DFT results

Within r²SCAN, CdMg2O6Pu (R3) is found to have a magnetisation μ_0M of 0.19 T.

Within r²SCAN+rVV10 with HSE06 band edges, a Nb3Sn(110) [Pm-3n]/ZnS(110) [F-43m] Schottky contact (remark: this method failed a lab check: a barrier's change between two metals on one substrate) is found to have a Schottky barrier Φ_n of 1.02 eV and a Schottky barrier Φ_p of 2.39 eV.